compound  symmetry  method  enthalpy of formation [eV atom⁻¹]
Au4In2Sn3BiSb2  I-42m  DFT-HSE06  -0.1
Fe2Ni9Sb  P4/mmm  DFT-r2SCAN  -0.1